Computed values

r2SCAN+rVV10 run on ordered MoSe1.5S0.5 (P3m1, #156) finished: phonon entropy at 50 K = 5.4 J/(mol K), phonon entropy at 100 K = 21.3 J/(mol K), phonon entropy at 200 K = 54.9 J/(mol K), phonon entropy at 298 K = 80.1 J/(mol K), phonon entropy at 600 K = 129.6 J/(mol K), phonon entropy at 1000 K = 167.1 J/(mol K)
r²SCAN run on WC-type molybdenum monocarbide (MoC) finished: energy above the convex hull = 0.0 meV atom⁻¹, atomisation energy per atom = 6.78 eV per atom, N(E_F) = 0.19 per eV per atom, bare linear specific-heat coefficient γ_b = 0.90 mJ/(mol K²), mass per unit volume = 8.67 g cm⁻³; vs measured: density = 8.7 g/cm³ (γ, hexagonal); MoC (phase not stated): Sommerfeld coefficient = 4.4 mJ/(mol K²) (nearly stoichiometric, composition closest to 1:1)
r²SCAN run on ordered Mg0.125Cd0.875O (P3m1, #156) finished: phonon entropy at 50 K = 8.2 J/(mol K), phonon entropy at 100 K = 19.8 J/(mol K), phonon entropy at 200 K = 39.4 J/(mol K), phonon entropy at 298 K = 55.0 J/(mol K), phonon entropy at 600 K = 86.6 J/(mol K), phonon entropy at 1000 K = 111.2 J/(mol K)
PBEsol+DMFT run on Ta2V2GeSi (P4mm, #99) finished: γ_el = 7.818 mJ/(mol K²)